Simulation summary

HSE06 predicts that Ca$_{2}$RhIrO$_{6}$ (C2/m, no. 12) has a calculated bandgap E$_{g}$ for a single spin orientation of 3.62 eV.
HSE06 predicts that Cu3WSe4 (P-43m) has a calculated bandgap E$_{g}$ for a single spin orientation of 2.23 eV.
HSE06 gives Na$_{5}$Co$_{3}$F$_{12}$ (P$\bar{6}$2m, no. 189) a calculated bandgap E$_{g}$ for a single spin orientation of 7.08 eV.
HSE06 predicts that Sr$_{4}$Mn$_{3}$Ge$_{3}$O$_{15}$ (P6$_{3}$/m, no. 176) has a calculated bandgap E$_{g}$ for a single spin orientation of 5.22 eV.
HSE06 predicts that EuMo(PO$_{4}$)$_{2}$ (P$\bar{1}$, no. 2) has a calculated bandgap E$_{g}$ for a single spin orientation of 5.55 eV.
HSE06 gives Cs$_{4}$KPu$_{3}$Cl$_{12}$ (Im$\bar{3}$m, no. 229) a calculated bandgap E$_{g}$ for a single spin orientation of 6.41 eV.
HSE06 gives Sr$_{4}$ZnTi$_{3}$O$_{12}$ (Im$\bar{3}$m, no. 229) a calculated bandgap E$_{g}$ for a single spin orientation of 4.44 eV.
HSE06 gives MgRhIrO6 (P-31c) a calculated bandgap E$_{g}$ for a single spin orientation of 3.05 eV.